{"formula": "monoclinic Al2ZnSe2S2", "sg": "C2, #5", "case": "temperature: 300", "xc": "Boltzmann equation in PBEsol", "average lattice thermal conductivity at 300 K from the Boltzmann transport equation (PBEsol) [W m⁻¹ K⁻¹]": 9.27, "lowest directional κL at 300 K from the PBEsol phonon Boltzmann transport equation [W m⁻¹ K⁻¹]": 8.28, "lattice thermal conductivity anisotropy κ_max/κ_min at 300 K (PBEsol, BTE)": 1.23, "mean relative phonon linewidth at 300 K (BTE, PBEsol) [%]": 1.00, "fraction of lattice thermal conductivity due to wave-like tunneling at 300 K from the Boltzmann transport equation with PBEsol [%]": 1.00}
{"formula": "ScCu4In", "sg": "F-43m", "case": "+2.4% uniaxial strain along [001], other dimensions held", "xc": "WC", "mean density of states in a window of roughly ±0.2 eV centred on EF [states/eV per atom]": 0.120}